r2SCAN meta-GGA run on RbNa2AuO2 in Pnnm finished: cell volume V (Z = 2) = 225.5 Å³
DFT (PBE) run on InSc2GaN4 in I-4m2 finished: volume of the unit cell = 185.5 Å³, number of atoms in the cell = 16
DFT (PBE) run on L12 LuPt3 finished: unit-cell volume = 68.17 Å³, number of formula units Z = 1, volume per atom = 17.04 Å³
DFT-LDA run on Sb3Te4 in R-3m finished: volume of the unit cell (hexagonal axes, 21 atoms) = 654.0 Å³